DFT results

According to r2SCAN+rVV10, orthorhombic perovskite BaTiO3(100)/tetragonal HgCdTe2(001) [zincblende (100)] has a work of separation W_sep of 0.39 J m⁻², a shortest nearest-neighbour distance across the interface of 2.65 Å and an interface dipole barrier of 0.14 eV.
According to r2SCAN+rVV10, hexagonal MoN(10-10)/face-centered cubic Th(100) has a work of separation W_sep of 3.61 J m⁻² and a shortest nearest-neighbour distance across the interface of 2.31 Å.
At the r2SCAN+rVV10 level, cubic TbHg(110)/half-Heusler DyNiSb(110) (remark: this method failed a lab check: work of separation) shows a work of separation W_sep of 2.09 J m⁻².
According to r2SCAN+rVV10, Cmcm BaPdS2(110) on P21/m PbTi3O7(001) has a work of separation W_sep of 0.93 J m⁻², a shortest nearest-neighbour distance across the interface of 2.44 Å and an interface dipole barrier of -1.42 eV.
At the r2SCAN+rVV10 level, tetragonal TaAs(103)/monoclinic La2SiO5(100) (remark: this method failed a lab check: work of separation) shows a work of separation W_sep of 1.04 J m⁻².
At the r2SCAN+rVV10 level, cubic GaSb(111)A/rhombohedral Bi4Te3(10-14) shows a work of separation W_sep of 0.86 J m⁻², a shortest nearest-neighbour distance across the interface of 2.71 Å and an interface dipole barrier of 0.21 eV.
At the r2SCAN+rVV10 level, P63/mmc C(0001) on Pm-3m NbRh3(100) shows a work of separation W_sep of 0.97 J m⁻², a shortest nearest-neighbour distance across the interface of 2.17 Å and a contact potential difference (CPD) of -0.84 eV.
At the r2SCAN+rVV10 level, Cu3Au-type HfIr3(100)/orthorhombic ZrPtGe(100) shows a work of separation W_sep of 5.47 J m⁻², a shortest nearest-neighbour distance across the interface of 2.49 Å and a contact potential difference (CPD) of 1.52 eV.